Compound & Space group & Theory & Vibrational free energy at 50 K [meV atom⁻¹] & Vibrational free energy at 100 K [meV atom⁻¹] & Vibrational free energy at 200 K [meV atom⁻¹] & Vibrational free energy at 298 K [meV atom⁻¹] & Vibrational free energy at 600 K [meV atom⁻¹] & Vibrational free energy at 1000 K [meV atom⁻¹] \\
\hline
O$_{5}$PbSr$_{4}$ & I4, tetragonal & r²SCAN & 38 & 35 & 19 & -8 & -130 & -351 \\